1. tetragonal ZrTi₂InB [P4/mmm, no. 123]: r2SCAN meta-GGA electrons per atom (filled shells, Zr 4d) 3.0, band centre from the Fermi level (filled shells, Zr 4d) -2.17 eV, electrons per atom (filled shells, Ti 3d) 2.8, band centre from the Fermi level (filled shells, Ti 3d) -1.63 eV, electrons per atom (filled shells, In 5s) 1.2, band centre from the Fermi level (filled shells, In 5s) -6.00 eV
2. orthorhombic Ti₂Pd₃ [Cmcm, no. 63]: r2SCAN meta-GGA mean linear thermal expansion at 300 K 11.7 ppm/K, fully quasi harmonic thermal expansion at 300 K 13.3 ppm/K, electrons part of thermal expansion 0.1 ppm/K, mean Gruneisen parameter at 300 K 2.26, thermal pressure at 300 K 5.9 MPa/K, zero point swelling 0.38 % of volume
3. Pb(111) (Fm-3m) on a Cu₃AsS₄(010) (Pmn2₁) substrate: r²SCAN+rVV10 with HSE06 band edges (remark: this method failed a lab check: a barrier's change between two metals on one substrate) electron barrier 0.290 eV, hole barrier 0.680 eV
4. SrLaAg2Ge2 [P-3m1]: TM density of states within about 0.4 eV of the Fermi level 0.634 states/eV per atom
5. monoclinic C₇H₁₀F₆O₃ [P2₁, no. 4]: r²SCAN+rVV10 nearest neighbours (H–O) 0.98 Å, nearest neighbours (C–H) 1.09 Å, nearest neighbours (C–F) 1.34 Å
6. tetragonal Y₃Rh₂Ag [P4/mmm, no. 123]: r2SCAN meta-GGA states at the Fermi level 0.58 per eV per atom
7. rhombohedral Zn₂SnSiO₆ [R3, no. 146]: GGA-PBEsol calculated band gap 2.07 eV
8. tetragonal NbV₂Ir₃ [P4/mmm, no. 123]: r2SCAN meta-GGA calculated band gap with spin-orbit coupling 0.00 eV
9. cubic NbIr₂Al [Fm-3m, no. 225]: HSE06 hybrid DFT density of states within about 0.2 eV of the Fermi level 0.941 states/eV per atom
10. tetragonal Lu₂FeCoC₂ [P-4m2, no. 115]: r2SCAN meta-GGA volume 14.5 Å³ per atom
11. monoclinic RbNa₂Tl₃I₆ [C2/m, no. 12]: GGA-PBEsol energy of formation -1.10 eV per atom
12. Tl2BaO2 [R-3m]: r²SCAN+rVV10 hole mass (in the ab plane) 0.93 m_e, hole mass (along c) 0.54 m_e